Calculated properties

[r2SCAN] tetragonal LiOsMoO6 (space group #102): cell volume (18 atoms) = 195.1 Å³
[r2SCAN] orthorhombic neodymium aluminate (space group #74): cell volume (Z = 4) = 211.8 Å³
[PET-OMat-S (machine-learned potential)] hexagonal TaTiN2 (space group #174): cell volume = 132.9 Å³, number of formula units Z = 3
[PET-OMat-S (machine-learned potential)] rock-salt indium monoselenide (space group #225): cell volume = 208.4 Å³, number of formula units Z = 4
[rev-vdW-DF2] trigonal Ca2LaBiTe2 (space group #164): cell volume = 402.5 Å³, number of atoms in the cell = 12
[r²SCAN+rVV10] Ba6P3ICl2 (space group C2/m): cell volume (24 atoms) = 882.0 Å³
[LDA] sphalerite-type cadmium selenide: cell volume = 218.6 Å³, number of formula units Z = 4
[r²SCAN+D3(BJ)] rutile-type tungsten dioxide: cell volume = 65.57 Å³, number of atoms in the cell = 6, volume per atom = 10.93 Å³
[revPBE] cubic aluminum phosphide: cell volume (8 atoms) = 169.6 Å³
[r²SCAN+rVV10] rhombohedral Li2TiCl6 (space group #148): cell volume (hexagonal axes) = 564.3 Å³, number of formula units Z = 3
[PBEsol] trigonal In5GaN6 (space group #157): cell volume = 176.7 Å³, number of formula units Z = 1, volume per atom = 14.73 Å³
[r2SCAN] hexagonal Hf4AuZnN2 (space group #187): cell volume (8 atoms) = 125.5 Å³
[PBEsol] Mo3Rh2Cu3 (space group P-4m2): cell volume = 107.9 Å³, number of formula units Z = 1
[r2SCAN] triclinic Cu2TlAlOSe3 (space group #1): cell volume (Z = 1) = 163.1 Å³
[PET-OMAD-S (machine-learned potential)] orthorhombic Mg2CdHg2Te5 (space group #21): cell volume = 1360 Å³, number of formula units Z = 4
[r²SCAN+rVV10] CuAu-ordered In0.5Ga0.5Sb: cell volume (4 atoms) = 126.3 Å³
[LDA] monoclinic WMoS2Se2 (space group #8): cell volume = 443.9 Å³, number of atoms in the cell = 24
[r2SCAN] LiTl (space group Pm-3m): cell volume (Z = 1) = 40.92 Å³
[PBE] orthorhombic Sr2MnP2 (space group #72): cell volume = 498.2 Å³, number of formula units Z = 4
[r2SCAN] Rh3Bi2As2 (space group P21/c): cell volume (Z = 2) = 283.1 Å³
[r2SCAN] NaMn2P2 (space group I4/mmm): cell volume (Z = 2) = 172.9 Å³, volume per atom = 17.29 Å³
[r2SCAN] orthorhombic Pd3PtSn (space group #62): cell volume (20 atoms) = 316.8 Å³
[rVV10] 1T-chromium diselenide: cell volume = 62.56 Å³, number of formula units Z = 1
[PBEsol] trigonal HgCd3Se3Te (space group #156): cell volume = 237.7 Å³, number of atoms in the cell = 8, volume per atom = 29.71 Å³